DFT results

| crystal | space group | method | result |
|---|---|---|---|
| NaCa2PuBr8 | P2/m | r2SCAN+rVV10 | unit-cell volume 388.3 Å³; number of formula units Z 1 |
| Pb6Sn4Se3STe6 | C2 | DFT (PBEsol) | unit-cell volume 1210 Å³; number of formula units Z 2 |
| LiMg7Mo16O32 | P1 | r2SCAN+U | unit-cell volume (56 atoms) 675.4 Å³ |
| Li8S3O | Pm-3m | RPBE | unit-cell volume 169.7 Å³; number of formula units Z 1; volume per atom 14.14 Å³ |
| LaNbN2 | Pnma | r2SCAN meta-GGA | unit-cell volume 225.9 Å³; number of atoms in the cell 16 |
| U2BC | Cmcm | DFT (PBE) | unit-cell volume 230.4 Å³; number of formula units Z 4 |
| Hg2Al2Hf9N6 | P-3m1 | r2SCAN meta-GGA | unit-cell volume (Z = 1) 281.6 Å³ |
| In4AlP4Bi | Imm2 | DFT (PBEsol) | unit-cell volume 527.7 Å³; number of atoms in the cell 20 |